Computed values

Task: estimate the r²SCAN result for Hf₂Au₂Zn₁₅ (space group R3̄m).
Answer: unit cell volume (hexagonal axes, 57 atoms) 852.1 Å³

Task: estimate the r2SCAN+rVV10 result for BiRhS (space group P2₁3).
Answer: volume of the conventional unit cell (12 atoms) 233.4 Å³ and volume per atom 19.45 Å³

Task: estimate the rVV10 result for TaSiCSn (space group P3m1).
Answer: volume of the unit cell (Z = 3) 205.3 Å³

Q: What does r²SCAN give for MnBe₂ (space group Fd3̄m)?
A: The unit-cell volume (Z = 8) is 224.4 Å³ and the volume per atom is 9.350 Å³.